DFT results

We ran DFT-r2SCAN on ZrRuRhZn (No. 47) and found that its reflection dip wavelength λ_dip is 720 nm and its reflectance at the local minimum of the reflection spectrum is 43 %. When SrIrGe₃ (No. 107) is calculated with DFT-r2SCAN, the elongation of the equilibrium morphology is 1.12, the flatness of the equilibrium crystal habit is 1, the dominant facet family's share of the equilibrium crystal shape (ECS) area is 32 %, the surface energy weighted by Wulff facet area fractions is 1.02 J m-2, the formation energy of a 5 nm nanoparticle is -0.414 eV/atom and the sphericity of the Wulff shape is 0.96.